First-principles data

[PET-OMat-S+D3(BJ) (machine-learned potential)] zirconium(IV) sulfide (P-3m1, trigonal): conventional cell volume = 65.47 Å³, number of atoms in the cell = 3
[r2SCAN+D3(BJ)] Au4H4SeS3 (Cm): conventional cell volume = 445.6 Å³, number of atoms in the cell = 24
[r2SCAN+rVV10] MgHgSn₂P₄ (I-4, tetragonal): conventional cell volume = 399.0 Å³, number of formula units Z = 2, volume per atom = 24.94 Å³
[r2SCAN] HfZrNbVN₄ (P1, triclinic): conventional cell volume = 175.9 Å³, number of formula units Z = 2, volume per atom = 11.00 Å³
[r2SCAN+rVV10] PbLa₂S₄ (I-42d, tetragonal): conventional cell volume = 674.8 Å³, number of formula units Z = 4
[r2SCAN+rVV10] Zn₄BiSb₇ (P2₁, monoclinic): conventional cell volume (Z = 2) = 746.9 Å³
[r2SCAN] perovskite calcium iridate: conventional cell volume = 228.4 Å³, number of atoms in the cell = 20, volume per atom = 11.42 Å³
[r2SCAN] La2Au2CuPt3 (Cm): conventional cell volume = 328.0 Å³, number of formula units Z = 2, volume per atom = 20.50 Å³
[AM05] Cs₃CrO₈ (I-42m, tetragonal): conventional cell volume (24 atoms) = 440.4 Å³
[r2SCAN] double perovskite Ba₂YSbO₆: conventional cell volume = 600.0 Å³, number of formula units Z = 4, volume per atom = 15.00 Å³
[r2SCAN] BaCu₂Al (Pmmn, orthorhombic): conventional cell volume = 184.8 Å³, number of atoms in the cell = 8
[PBE+U] LiCrVO₅ (Pmn2₁, orthorhombic): conventional cell volume = 200.2 Å³, number of formula units Z = 2
[r2SCAN] potassium tantalum oxide (Pnma, orthorhombic): conventional cell volume = 303.0 Å³, number of formula units Z = 4, volume per atom = 15.15 Å³
[PBEsol] Co₆IrGe₄ (P3m1, trigonal): conventional cell volume = 138.0 Å³, number of atoms in the cell = 11
[r2SCAN0] rock-salt strontia (Fm-3m, cubic): conventional cell volume = 136.4 Å³, number of formula units Z = 4, volume per atom = 17.05 Å³
[r2SCAN+rVV10] Ba₃Tb₈C₄Cl₁₄ (P-3, trigonal): conventional cell volume = 767.3 Å³, number of formula units Z = 1